| crystal | space group | method | result |
|---|---|---|---|
| trigonal KYCdCl6 | P-31c | r²SCAN+rVV10 | electron effective mass in the ab plane 0.82 mₑ; electron effective mass me* along the c direction 5.9 mₑ |
| KCdUTe3 | P21/m | r²SCAN+rVV10 | abs(m_spin) on U (SOC) 2.64 μB; total spin magnetic moment with spin-orbit coupling 2.89 μB per formula unit |